{"compound": "Sr3Bi2", "space_group": "R-3", "method": "r²SCAN + SOC", "remark": "The undoped crystal's own electrons and holes change the coefficient by 10 μV/K or more up to 10¹⁸ per cm³ at 300 K, up to 10¹⁹ at 600 K and up to 10¹⁹ at 900 K, and the second set's often at heavier doping and lower temperature too. Those values hang on the gap, and on giving electrons and holes the same relaxation time. r2SCAN usually makes a gap too narrow. HSE06 gives these bands a gap of 0.25 eV", "Seebeck coefficient S of the undoped material at room temperature [uV/K]": 93, "Seebeck coefficient S of the undoped material at 600 K [uV/K]": 83, "Seebeck coefficient S of the undoped material at 900 K [uV/K]": 100}
{"compound": "orthorhombic Sr2Si", "space_group": "Pnma", "method": "r²SCAN + SOC", "remark": "The undoped crystal's own electrons and holes change the coefficient by 10 μV/K or more up to 10¹⁸ per cm³ at 600 K and up to 10¹⁹ at 900 K, and the second set's often at heavier doping and lower temperature too. Those values, of which some even have their sign reversed, hang on the gap, and on giving electrons and holes the same relaxation time. r2SCAN usually makes a gap too narrow", "undoped a-axis Seebeck coefficient at 600 K [uV/K]": -121, "undoped a-axis Seebeck coefficient at 900 K [uV/K]": -172, "Seebeck coefficient Sb of the undoped material at 600 K [uV/K]": -316, "Seebeck coefficient Sb of the undoped material at 900 K [uV/K]": -265, "Seebeck coefficient along c at zero doping and T = 600 K [uV/K]": -379, "Seebeck coefficient along c at zero doping and T = 900 K [uV/K]": -296}
{"compound": "Na3As-type Rb3Sb", "method": "r²SCAN + SOC", "remark": "The undoped crystal's own electrons and holes change the coefficient by 10 μV/K or more up to 10¹⁹ per cm³ at 600 K and up to 10²⁰ at 900 K, and the second set's often at heavier doping and lower temperature too. Those values, of which some even have their sign reversed, hang on the gap, and on giving electrons and holes the same relaxation time. r2SCAN usually makes a gap too narrow. HSE06 gives these bands a gap of 0.59 eV", "Seebeck coefficient S of the undoped material at room temperature [uV/K]": -614, "Seebeck coefficient S of the undoped material at 600 K [uV/K]": -301, "Seebeck coefficient S of the undoped material at 900 K [uV/K]": -214}
{"compound": "In2S3", "space_group": "R-3c", "method": "HSE06 + SOC", "undoped a-axis Seebeck coefficient at 900 K [uV/K]": -633, "Seebeck coefficient along c at zero doping and T = 900 K [uV/K]": -604}
{"compound": "Bi3ScS6", "space_group": "R-3", "method": "r²SCAN + SOC", "remark": "The undoped crystal's own electrons and holes change the coefficient by 10 μV/K or more up to 10¹⁸ per cm³ at 900 K, and the second set's often at heavier doping and lower temperature too. Those values hang on the gap, and on giving electrons and holes the same relaxation time. r2SCAN usually makes a gap too narrow. HSE06 gives these bands a gap of 1.78 eV", "undoped a-axis Seebeck coefficient at 900 K [uV/K]": 38, "Seebeck coefficient along c at zero doping and T = 900 K [uV/K]": 188}
{"compound": "Cu2ZrTeSe2", "space_group": "C2/m", "method": "r²SCAN + SOC", "remark": "The undoped crystal's own electrons and holes change the coefficient by 10 μV/K or more up to 10¹⁸ per cm³ at 300 K, up to 10¹⁹ at 600 K and up to 10²⁰ at 900 K, and the second set's often at heavier doping and lower temperature too. Those values hang on the gap, and on giving electrons and holes the same relaxation time. r2SCAN usually makes a gap too narrow. HSE06 gives these bands a gap of 0.57 eV", "intrinsic Seebeck coefficient along the least conductive principal axis at room temperature [uV/K]": -248, "intrinsic Seebeck coefficient along the least conductive principal axis at 600 K [uV/K]": -202, "intrinsic Seebeck coefficient along the least conductive principal axis at 900 K [uV/K]": -166}
{"compound": "Cd5Te4S", "space_group": "R3m", "method": "HSE06 + SOC", "Seebeck coefficient S of the undoped material at 600 K [uV/K]": -364, "Seebeck coefficient S of the undoped material at 900 K [uV/K]": -276}
{"compound": "cristobalite-like GeSe2", "space_group": "I-42d", "method": "r²SCAN + SOC", "Seebeck coefficient S of the undoped material at 900 K [uV/K]": -314}
{"compound": "Ca3Te2S", "space_group": "P-3m1", "method": "HSE06 + SOC", "Seebeck coefficient along c at zero doping and T = 900 K [uV/K]": -890}
{"compound": "ZnSb2", "space_group": "P2_1/c", "method": "HSE06 + SOC", "Seebeck coefficient S of the undoped material at 600 K [uV/K]": 55, "Seebeck coefficient S of the undoped material at 900 K [uV/K]": 47}
{"compound": "orthorhombic Cu2ZnSiSe4", "method": "r²SCAN + SOC", "remark": "The undoped crystal's own electrons and holes change the coefficient by 10 μV/K or more up to 10¹⁸ per cm³ at 900 K, and the second set's often at heavier doping and lower temperature too. Those values hang on the gap, and on giving electrons and holes the same relaxation time. r2SCAN usually makes a gap too narrow. HSE06 gives these bands a gap of 1.64 eV", "Seebeck coefficient S of the undoped material at 600 K [uV/K]": -543, "Seebeck coefficient S of the undoped material at 900 K [uV/K]": -384}
{"compound": "BaP10", "space_group": "Cmc21", "method": "r²SCAN + SOC", "Seebeck coefficient Sb of the undoped material at 900 K [uV/K]": -166}